Calculated properties

compound & space group & case & functional & remark & result \\
\hline
H1 Sc1 Te1 & No. 194 & - & HSE06 & - & calculated band gap 1.53 eV \\
Cu2 Fe1 Ge1 Te4 & No. 121 & - & r²SCAN+rVV10 & - & mean Bader basin volume (Cu) 16.6 Å³; mean Bader basin volume (Fe) 16.4 Å³; mean Bader basin volume (Ge) 21.3 Å³; mean Bader basin volume (Te) 35.4 Å³ \\
Hf4N5 & I4/m & - & r2SCAN & - & permittivity at 633 nm (ε1) 4.2; permittivity at 633 nm (ε2) 1.6 \\
ordered In0.25Ga0.75N & No. 156 & substitutional magnesium on the indium site (MgIn) & DD-RSH-CAM & further charges may be stable & transition level above valence band (0/-1) 0.60 eV; transition level below conduction band (0/-1) 1.48 eV \\
Al6 Pd1 Y2 & No. 164 & - & r2SCAN & - & interband ε2 (0.5 eV) 71; interband ε2 (0.75 eV) 39; interband ε2 (1 eV) 37; interband ε2 (1.25 eV) 34; interband ε2 (1.5 eV) 32; interband ε2 (2 eV) 21 \\
Co1 Hf4 Pd5 Sn4 & No. 111 & double counting: fixed, bands: pbesol, kelvin: 600 & PBEsol+DMFT at 600 K with a fixed double counting & - & magnetic ions' share of the states at the poorer edge of the gap by DMFT, taken as 0 if there is no gap or a wide band sets it 0.00 % \\
Ca1 Cu4 O8 Sr3 & No. 47 & - & r2SCAN & has imaginary modes; without LO-TO splitting & top optical phonon 601 cm-1 \\
Al1 Ga1 Ni2 S5 & No. 160 & - & r²SCAN+rVV10 & - & calculated band gap 1.17 eV \\
C1 Ca1 Ru1 & No. 129 & - & HSE06 & - & bulk modulus 65 GPa \\
CuPd(110)/WO2(100) & - & - & r²SCAN+rVV10 & - & work of separation 1.89 J/m²; work of adhesion (at most twice the metal's surface energy) 1.89 J/m²; contact angle 92 degrees; spacing 1.92 Å \\
Ni5 Sc1 & No. 216 & - & r2SCAN & - & states at the Fermi level 1.06 per eV per atom \\
monolayer Sb2Te3 on Os(10-10) & - & - & r²SCAN+rVV10 & the sheet didn't stay whole & unrelaxed work of separation 3.547 J/m²; spacing 2.007 Å; work function of the contact 5.183 eV; change of vacuum level on adding the sheet -0.536 eV \\
Ba1 S4 Sn3 & No. 11 & - & r²SCAN+rVV10 & - & net moment 0.00 μB/atom \\
C6H12N2NiO6 & No. 4 & - & r²SCAN+U+rVV10 & - & site moments (Ni) 1.66 μB \\
Au2 Ni5 Sb1 & No. 139 & - & r2SCAN & - & bulk modulus 185 GPa \\
As1 Ba1 K1 & No. 189 & - & HSE06 & - & calculated smallest direct gap 1.190 eV; hole mass (harmonic mean over directions) 0.355 m_e \\